Computed values

At the r²SCAN level, Hf on Al's site next to S on N's site in wurtzite AlN in P63mc (remark: at or just beyond a band edge in HSE06) shows a trap level Et − Ev (1−/0) of 4.99 eV.

According to GGA-PBEsol, tetragonal Hf-Fe-Co-Al compound Hf2FeCoAl8 in I4/mmm has a cell volume per atom of 15.0 Å^3/atom.

According to PBEsol, with HSE06's band energies, tetragonal silver cadmium indium sulfide (AgCd2InS4) in I-42m has an acoustic-phonon resistivity share ρac/ρ for electrons (nearest 5%) of 5 %, a momentum relaxation time τm of electrons of 55 fs, an electron mobility μe along the most favorable axis, from full electron–phonon matrix elements of 540 cm2/V·s, a magnitude of the thermoelectric power α for electron doping of 10¹⁸ cm⁻³ within that model of 230 uV/K, a m*_DOS (electrons, HSE06 bands) of 0.17 mₑ and a μe ⊥ c (tetragonal, trigonal or hexagonal) of 530 cm2/V·s.

According to r2SCAN+rVV10, a (0001) slab of trigonal silver mercury nickel fluoride (Ag2Hg4Ni3F30) in P-3 has a surface electron affinity Eea calculated with a semilocal XC functional of 9.27 eV and a surface ionization energy (IE) calculated with a semilocal XC functional of 10.84 eV.

At the r²SCAN level, triclinic Y-Pd-Au compound YPd4Au7 in P-1 shows a shear elastic modulus of 35 GPa and a tensile modulus of 97 GPa.

At the r2SCANh level, orthorhombic sodium silver gold selenide (Na3AgAu2Se3) in Pnma shows a formation energy per atom of -0.76 eV/atom.

At the HISS level, TiPtPd2 in P4/mmm shows a cell volume per atom of 14.6 Å^3/atom.

According to HSE06 with spin–orbit coupling, trigonal yttrium magnesium copper phosphide (YMgCuP2) in P3m1 has an intrinsic a-axis thermopower at 600 K of 177 uV/K, an intrinsic a-axis thermopower at 900 K of 95 uV/K, a thermopower S (undoped, c direction, 600 K) of -129 uV/K and a thermopower S (undoped, c direction, 900 K) of -43 uV/K.